Computed values

compound & space group & system & theory & remark & result \\
\hline
CrTa$_4$(100) & I4/m & 3.6 Å film & SCAN+rVV10 & - & work function 4.00 eV \\
F$_6$H$_2$Mg & C2/c & - & HSE06 hybrid DFT & - & calculated band gap 6.81 eV \\
Cs3RbAg2As2 & Pm & - & r2SCAN+rVV10 & - & calculated least direct gap 1.25 eV \\
LiSO3F & C2/m & - & r2SCAN and r2SCAN+rVV10 & - & electronic permittivity 2.12; ionic permittivity 1.88; refractive index 1.46; birefringence 0.039; reflectance below the gap 0.034; electronic polarisability 4.74 Å³ per formula unit \\
Zr4AuZn & P4/mmm & - & r2SCAN meta-GGA & - & unscreened plasma energy of free electrons 3.44 eV; least unscreened plasma energy over polarisations 2.96 eV; lowest plasmon 15.09 eV; sunlight absorbed by an opaque piece 41 %; daylight through a 10 nm film 18 %; width of hyperbolic range 0.00 eV \\
BaLaSb & I4/mmm & - & r2SCAN+SOC & - & volume 38.7 Å³ per atom \\
Ca$_2$CuLiN$_2$ & P4$_2$/mnm & - & r2SCAN meta-GGA & - & net moment 0.00 μB per atom \\
cubic BaSnO$_3$(100) covered by cubic AlP(110) & - & - & r2SCAN+rVV10 with HSE06 band edges & - & valence offset (film less substrate) 2.15 eV; conduction offset (film less substrate) 1.83 eV \\
orthorhombic GeSe(100) covered by β-K$_2$SO$_4$(001) & - & - & r2SCAN+rVV10 with HSE06 band edges & - & valence offset (film less substrate) -2.00 eV; conduction offset (film less substrate) 4.25 eV \\
Cu2MgSiS4 & Pmn21 & P on Si's site & HSE06 hybrid DFT & further charges may be stable & transition level above valence band (+1/-1) 1.71 eV; transition level below conduction band (+1/-1) 1.36 eV \\
BaO$_3$Sn & C2/m & - & r2SCAN+rVV10 & - & energy of formation -2.33 eV per atom \\
LaYbSe3 & Cmcm & - & r2SCAN+rVV10 & - & shear modulus 27 GPa; Young's modulus 71 GPa \\
Tl2CdSnSe4 & I-42m & - & r2SCAN meta-GGA & - & volume 28.9 Å³ per atom \\
In$_4$PbSn$_3$ & C222 & - & MACE-MPA-0 (machine-learned potential) & - & transverse speed of sound in a polycrystal 0.848 km/s; elastic Debye temperature 94.30 K \\
Al$_5$ScTi$_4$ & P4/mmm & on the lattice of ScTi4In5 & MS0 & - & net moment 0.14 μB per atom \\
AsGa$_2$In$_2$P$_2$Sb & P2 & - & SevenNet-l3i5 (machine-learned potential) & - & volume 26.5 Å³ per atom \\
L10 CoPt & - & - & r2SCAN meta-GGA & - & mean on site force constant (Co) 118 N/m; mean on site force constant (Pt) 204 N/m \\
As$_2$Pd$_6$Sr & P4/mmm & - & r2SCAN meta-GGA & - & absorption of a small sphere in water (400 to 700 nm) 22 μm²/μm³; absorption of a small sphere in water (700 to 1350 nm) 5.7 μm²/μm³ \\
CdGe$_2$Mg$_3$Rh$_4$ & Cm & - & WC & doubtful: it includes the strain energy of another functional's geometry & energy of mixing from Mg2Rh2Ge and Cd2Rh2Ge in the Immm structure -5.302 meV/atom \\
As$_3$Cs$_5$Ge & Pnma & at 300 K & r2SCAN+rVV10 & - & frequency below which heat is carried (50%) 18 cm-1; frequency below which heat is carried (90%) 71 cm-1 \\
Al$_2$GaSb$_3$(010) & Cc & - & r2SCAN+rVV10 & - & surface ionization energy 4.98 eV \\
wurtzite-stannite Cu$_2$Se$_4$SiZn & - & - & r2SCAN meta-GGA & - & Frohlich binding (hole) 14 meV; Frohlich binding (electron) 6 meV \\
Cu$_{12}$Sr & I4/mmm & - & r2SCAN meta-GGA & - & reflectance (450 nm) 56 %; reflectance (550 nm) 61 %; reflectance (633 nm) 68 %; reflectance (650 nm) 69 % \\
AsP & P-3m1 & - & r2SCAN+rVV10 & - & plasma frequency 0.75 eV; rms Fermi velocity 2.94 ×10⁵ m/s; resistivity times mean free path 273 ×10⁻¹⁶ Ω m²; lowest plasma frequency 0.70 eV; highest plasma frequency 0.85 eV; resistivity times mean free path along best axis 214 ×10⁻¹⁶ Ω m² \\